r2SCAN run on Ga₇N₃As₄ in R3, O_N, sublattice concentration 1/6 (remark: doubtful: a label or description may not fit the structure that was computed) finished: mean distance from the doped site to its 4 nearest neighbours = 2.186 Å